DFT results

At the r²SCAN level, Y6C2NS3 (C2/m) shows a stiffness coefficient c44 of 98.7 GPa, a stiffness coefficient c55 of 80.4 GPa, a stiffness coefficient c66 of 72.2 GPa, a stiffness coefficient c15 of 11.8 GPa, a stiffness coefficient c25 of -2.5 GPa and a stiffness coefficient c35 of -6.1 GPa.
At the MACE-MPA-0 (machine-learned potential) level, YTi2Al4 (I4/mmm) shows a softest optical mode frequency at q = 0 (negative if unstable) of 111.4 1/cm.
According to OFR2, CePtSi (I41md) (at 4.5 GPa) has a reflectance R at λ = 589 nm of 56.39 %, a refractive index at a wavelength of 589 nm of 2.445, an extinction coefficient at 589 nm of 3.249, a refractive index at a wavelength of 193 nm of 1.532 and an extinction coefficient at 193 nm of 1.974.
At the HSE level, the In_Hf–In_Hf center in monoclinic hafnia (remark: shallow levels aren't counted) shows a highest charge state in which the defect is stable of 0 e and a lowest stable q of -2 e.
According to r²SCAN, In4GaB2P7 (Imm2) has a CBM effective mass of 0.30 mₑ.
According to ωB97X, Ba3SrHf2S8 (C2) has a calculated energy gap of 8.54 eV.
According to r2SCAN+rVV10, rutile germania (P42/mnm) has a bulk modulus of 259 GPa. Measurements on it find a bulk modulus of 265 GPa (rutile).
According to PET-MAD-S 1.6 (machine-learned potential), WC-type niobium mononitride (+3% shear, axes [11-20] and [1-100]) has an E_strained − E_unstrained of 5.102 meV per atom and a τ_shear of 5.104 GPa.
At the r2SCAN+U level, CuCo(SO4)2 (P21/c) shows a closest S–O contact distance of 1.46 Å, a closest Cu–O contact distance of 1.91 Å and a closest Co–O contact distance of 2.02 Å.
At the PBEsol with spin–orbit coupling level, HfZrC2 (R-3m) shows a superconducting transition temperature for μ* = 0.10 of 0.00 K and a superconducting transition temperature for μ* = 0.16 of 0.00 K.
At the r²SCAN level, MgZnO2 (C2/m) (-1% uniaxial strain along [010]) shows a volume per atom of 9.5 Å³ per atom.
According to r2SCAN+rVV10 with HSE06 band edges, P63/mmc C(0001) on P4/nmm Ba2OTe(001) (remark: this method failed a lab check: a barrier's change between two metals on one substrate) has an n-type Schottky barrier of 2.17 eV and a p-type Schottky barrier of 0.25 eV.